Computed values

compound & symmetry & case & measured & method & remark & result \\
\hline
tetragonal Al2Se2S & I4_1md & at 300 K & - & r²SCAN+rVV10 & - & lattice thermal conductivity (kL) 4.3 W m-1 K-1; κ_lat without phonon-isotope scattering 4.3 W m-1 K-1; lattice thermal conductivity at a grain size of 100 nm 2.3 W m-1 K-1; lattice thermal diffusivity 3.1 mm²/s; CV per unit volume 1.36 MJ/(m³ K); mode-heat-capacity-weighted average anharmonic linewidth as a percentage of frequency 1.6 \\
monoclinic GdAtBr2 & C2/m & - & - & HSE06 hybrid DFT & - & theoretical minimum direct band gap 4.05 eV; theoretical band gap in the presence of spin-orbit coupling 3.00 eV \\
monoclinic Ba2LaTaO6 (barium lanthanum tantalum oxide) & C2/m & chromium at the tantalum position & - & r²SCAN with HSE06 band edges & - & PL FWHM (300 K, hole capture, initial charge -2) 0.62 eV \\
monoclinic ZrSnS3 (zirconium tin sulfide) & P2_1/m & - & ZrSnS3 (orthorhombic, Pnma): density = 4.302 g/cm³ (calculated from X-ray cell) & r²SCAN+rVV10 & - & E above hull 80 meV/atom; cohesion energy 4.96 eV/atom; crystallographic density Dx 4.23 g/cm3; formation energy per atom including spin-orbit coupling -1.217 eV/atom \\
molybdenum monocarbide (10-10)/lead zirconate (001) junction & - & - & - & r²SCAN+rVV10 & - & shortest distance across the interface 1.37 Å; interfacial dipole energy 1.48 eV \\
La6Sb3PSe2 & C2/m & on the lattice of La6As3PSe2 & - & MACE-MPA-0 (machine-learned potential) & - & compression modulus 84 GPa \\
tetragonal SrAu2O4 (strontium gold oxide) & I4_1/a & gold-site vacancy & - & r²SCAN with HSE06 band edges & - & ε(2−/3−) − Ev 2.60 eV; Ec − ε(2−/3−) 0.65 eV \\
Pnma ZrGe(001) on Pnma GeSe(100) & - & - & - & r²SCAN+rVV10 & this method failed a lab check: work of separation & work of interfacial separation 1.15 J/m² \\
trigonal Cs3LiHg2F9 (cesium lithium mercury fluoride) & P-3m1 & - & - & r2SCAN meta-GGA & - & magnetic moment 0.07 μB/atom \\
tetragonal Sc5IrGa2 intermetallic & I4/mcm & - & - & r2SCAN meta-GGA & - & volume-specific absorption cross-section σ_abs/V of a small sphere in H₂O (400–700 nm) 19 μm²/μm³; volume-specific absorption cross-section σ_abs/V of a small sphere in H₂O (700–1350 nm) 5.5 μm²/μm³ \\
trirutile ZnTa2O6 & - & zinc interstitial & - & r²SCAN with HSE06 band edges & further charges may be stable & no. of unpaired electrons for defect charge +2 0.00; no. of unpaired electrons for defect charge +1 1 \\
tetragonal Ag5InSn intermetallic & P4/mmm & antimony at the tin position, 1 in 4 & - & HSE06 hybrid DFT & doubtful & ΔE_sub -0.16 eV \\
monoclinic TmNiO3 (thulium nickel oxide) & P2_1/c & - & - & r²SCAN+U & - & modulus of rigidity 93.5 GPa; E 243 GPa; Poisson ratio (ν) 0.30; crystallographic density Dx 8.91 g/cm3; bulk modulus under hydrostatic loading 202 GPa; universal anisotropy factor AU 0.17 \\
orthorhombic CaIn2O4 (calcium indium oxide) & Cmcm & - & - & r2SCAN meta-GGA & - & lattice parameter a 3.202 Å; b lattice parameter 10.57 Å; cell parameter along the c axis 10.46 Å; crystallographic density Dx 6.261 g/cm3; average nearest-neighbor distance ⟨dNN⟩ 2.168 Å \\
tetragonal Ag3Mg2F7 (silver magnesium fluoride) & I4/mmm & - & - & r2SCAN meta-GGA & - & electric field gradient Vzz at Mg 0.134 ×10²¹ V/m²; magnesium electric field gradient (EFG) asymmetry parameter 0.00; abs(CQ) for Mg 0.644 MHz; maximum magnesium nuclear quadrupole resonance (NQR) frequency 0.193 MHz \\
rhombohedral Ba2TeSe & R-3m & - & - & r²SCAN+rVV10 & - & average Bader charge of Ba 1.43 e; average Bader charge of Te -1.40 e; average Bader charge of Se -1.45 e \\